triclinic Li<sub>3</sub>CuNb<sub>4</sub>O<sub>12</sub> (#1) | r²SCAN | formation energy per atom: -2.6 eV atom⁻¹
Tl3YAc2S6 (C2/m) | r²SCAN+rVV10 | formation energy per atom: -1.7 eV atom⁻¹